Nb2Cu (Fmmm) by r2SCAN => shear modulus of elasticity 41.9 GPa, E-modulus 116 GPa, Poisson's ratio ν 0.38, ρ_calc 8.67 g/cc, bulk modulus (K) 155 GPa, elastic anisotropy (universal index) 1.8
ferroelectric RDP (H2O4PRb) by HSE06 => computed Eg 7.16 eV
AsMg2N3 (Cmc21, no. 36), arsenic-on-magnesium antisite defect (As_Mg) by r2SCAN with HSE06 band edges (remark: further charges may be stable) => zero-phonon line for electron capture in charge state +3 2.74 eV, relaxation energy E_rel (electron capture, initial charge +3) 1.26 eV, average phonon energy ⟨ħω⟩ for electron trapping at a defect of charge +3 49 meV, lower bound on the electron–phonon coupling strength (Huang–Rhys S) for electron capture at defect charge +3 25.5, classical electron capture barrier ΔEb (initial charge +3) 0.43 eV, luminescence band maximum for radiative capture of an electron by the defect with charge +3 1.48 eV
EuI4K2 (Pbam, no. 55) by r2SCAN+rVV10 => magnetic moment 1.00 μB/atom
Al2CrS4 (P-1) by r2SCAN => S rms displacement from equilibrium along a, ⟨u_a²⟩^(1/2), at 298 K 0.086 Å, RMS atomic displacement (S, b axis, 298 K) 0.079 Å, root-mean-square displacement of sulfur along the c axis at 298 K 0.085 Å
Pt7Ru2 (P-31m, no. 162) by PBEsol+DMFT => maximum PM-phase persistent d-shell moment 0.327 Bohr magnetons, maximum equal-time d-shell moment 1.635 Bohr magnetons, quasiparticle mass renormalisation 1.104
C2CsN2Rb (Pm, no. 6), 1 + 1 superlattice by PBEsol => harmonic mean of the directional hole effective masses 1.906 m_e, median energy of optical excitations 10.09 eV
Pm2TbTe6Tl3 (C2/m, no. 12) by r2SCAN+rVV10 => ΔEf -1.25 eV/atom